When RuIrGe2 (Pmc21) is calculated with r2SCAN meta-GGA, the mean Bader atomic volume of ruthenium is 15.8 Å3, the mean Bader atomic volume of iridium is 18.2 Å3 and the mean Bader atomic volume of germanium is 12.8 Å3. We ran r2SCAN meta-GGA on hexagonal NiAl$_6$Ge$_2$ (P$\bar{6}$2m, hexagonal) and found that its mean Bader atomic volume of nickel is 29.5 Å3, its mean Bader atomic volume of aluminum is 9.5 Å3 and its mean Bader atomic volume of germanium is 28.1 Å3. When Na2TlCrF8 (Cmmm) is calculated with r²SCAN+U, the mean Bader atomic volume of sodium is 7.9 Å3, the mean Bader atomic volume of thallium is 16.1 Å3, the mean Bader atomic volume of chromium is 7.6 Å3 and the mean Bader atomic volume of fluorine is 15.7 Å3. We ran r2SCAN meta-GGA on tetragonal ZrNi$_9$Al$_2$ (P4/mmm, tetragonal) and found that its mean Bader atomic volume of zirconium is 11.8 Å3, its mean Bader atomic volume of nickel is 13.0 Å3 and its mean Bader atomic volume of aluminum is 5.2 Å3. We ran r2SCAN meta-GGA on Pd3AgB (Amm2) and found that its mean Bader atomic volume of palladium is 16.2 Å3, its mean Bader atomic volume of silver is 16.2 Å3 and its mean Bader atomic volume of boron is 6.0 Å3. When monoclinic Y$_2$PtGe$_2$ (C2/m, monoclinic) is calculated with r2SCAN meta-GGA, the mean Bader atomic volume of yttrium is 16.0 Å3, the mean Bader atomic volume of platinum is 25.6 Å3 and the mean Bader atomic volume of germanium is 23.4 Å3. When Ce2Rh6H (Fm-3m) is calculated with r2SCAN meta-GGA, the mean Bader atomic volume of cerium is 16.0 Å3, the mean Bader atomic volume of rhodium is 16.4 Å3 and the mean Bader atomic volume of hydrogen is 2.9 Å3. When monoclinic K$_3$AcBr$_6$ (P2$_1$/c, monoclinic) is calculated with r²SCAN+rVV10, the mean Bader atomic volume of potassium is 22.4 Å3, the mean Bader atomic volume of actinium is 25.3 Å3 and the mean Bader atomic volume of bromine is 46.4 Å3. When monoclinic Mn$_2$Sb$_3$Te (Pm, monoclinic) is calculated with r2SCAN meta-GGA, the mean Bader atomic volume of manganese is 13.9 Å3, the mean Bader atomic volume of antimony is 30.7 Å3 and the mean Bader atomic volume of tellurium is 32.8 Å3. We ran r2SCAN meta-GGA on Y2SnGe2 (Cmmm) and found that its mean Bader atomic volume of yttrium is 17.1 Å3, its mean Bader atomic volume of tin is 35.0 Å3 and its mean Bader atomic volume of germanium is 24.4 Å3. When hexagonal ordered W$_{0.5}$Mo$_{0.5}$Se$_2$ (P$\bar{6}$m2, hexagonal) is calculated with r²SCAN+rVV10, the mean Bader atomic volume of tungsten is 14.2 Å3, the mean Bader atomic volume of molybdenum is 13.8 Å3 and the mean Bader atomic volume of selenium is 24.0 Å3. When NaV3(SO4)2(OH)6 (R-3m) is calculated with r²SCAN+U, the mean Bader atomic volume of sodium is 9.8 Å3, the mean Bader atomic volume of vanadium is 8.0 Å3, the mean Bader atomic volume of hydrogen is 1.8 Å3, the mean Bader atomic volume of sulfur is 3.5 Å3 and the mean Bader atomic volume of oxygen is 14.8 Å3. When trigonal KNiInF$_6$ (P$\bar{3}$1c, trigonal) is calculated with r²SCAN+U, the mean Bader atomic volume of potassium is 20.7 Å3, the mean Bader atomic volume of indium is 11.4 Å3, the mean Bader atomic volume of nickel is 8.9 Å3 and the mean Bader atomic volume of fluorine is 16.4 Å3. When orthorhombic La$_2$Ni$_3$Ga$_5$ (Ibam, orthorhombic) is calculated with r2SCAN meta-GGA, the mean Bader atomic volume of lanthanum is 21.3 Å3, the mean Bader atomic volume of nickel is 16.1 Å3 and the mean Bader atomic volume of gallium is 17.4 Å3. We ran r2SCAN meta-GGA on LaSc3Ag4 (P4/mmm) and found that its mean Bader atomic volume of lanthanum is 22.9 Å3, its mean Bader atomic volume of scandium is 13.0 Å3 and its mean Bader atomic volume of silver is 28.3 Å3. When hexagonal Ta$_2$GaN (P6$_3$/mmc, hexagonal) is calculated with r2SCAN meta-GGA, the mean Bader atomic volume of tantalum is 14.2 Å3, the mean Bader atomic volume of gallium is 16.3 Å3 and the mean Bader atomic volume of nitrogen is 9.9 Å3.